Simulation summary

monoclinic Nb2W3Mo2 (space group C2/m, #12) | r²SCAN | interband ε2 (0.5 eV): 45 | interband ε2 (0.75 eV): 33 | interband ε2 (1 eV): 37 | interband ε2 (1.25 eV): 35 | interband ε2 (1.5 eV): 30 | interband ε2 (2 eV): 25
tetragonal Y2Sb (space group I4/mmm, #139) | r²SCAN+rVV10 | interband ε2 (0.5 eV): 30 | interband ε2 (0.75 eV): 21 | interband ε2 (1 eV): 20 | interband ε2 (1.25 eV): 14 | interband ε2 (1.5 eV): 12 | interband ε2 (2 eV): 9.0